According to r²SCAN with HSE06 band edges, a N-on-Al antisite in monoclinic Ca3AlN3 (P21/c, #14) has an E(2−/−) - E_VBM of 1.77 eV, an E_CBM - E(2−/−) of 1.87 eV, an E(3−/2−) - E_VBM of 2.60 eV, an E_CBM - E(3−/2−) of 1.04 eV, an E(4−/3−) - E_VBM of 2.79 eV and an E_CBM - E(4−/3−) of 0.85 eV.

At the HSE06 hybrid DFT level, a vanadium-for-Sn substitution in tetragonal ordered ZnSn0.5Si0.5P2 (I-4, #82) shows an E(−/0) - E_VBM of 0.48 eV and an E_CBM - E(−/0) of 1.47 eV.

At the HSE06 hybrid DFT level, an O-site vacancy in monoclinic Ca2Ta2O7 (C2/m, #12) (site 4i at 0.43 0 0.71) shows an E(+/2+) - E_VBM of 3.22 eV, an E_CBM - E(+/2+) of 3.03 eV, an E(0/+) - E_VBM of 3.87 eV, an E_CBM - E(0/+) of 2.38 eV, an E(−/0) - E_VBM of 5.56 eV and an E_CBM - E(−/0) of 0.69 eV.

At the r²SCAN with HSE06 band edges level, a Cu-site vacancy in tetragonal CaCu2O4 (I41/a, #88) (remark: further charges may be stable) shows an E(+/2+) - E_VBM of 0.74 eV, an E_CBM - E(+/2+) of 1.53 eV, an E(−/+) - E_VBM of 1.97 eV and an E_CBM - E(−/+) of 0.30 eV.